DFT (r2SCAN) gives the (0001) surface of AlB2-type ZrB2 [P6/mmm] (remark: on the Zr side of (0001), nearest to Zr) a DFT-r2SCAN reaction barrier for H<sub>2</sub> dissociation starting from the free molecule and clean surface of 0.164 eV and a TS energy for H<sub>2</sub> bond scission calculated with the r2SCAN meta-GGA of 0.16 eV.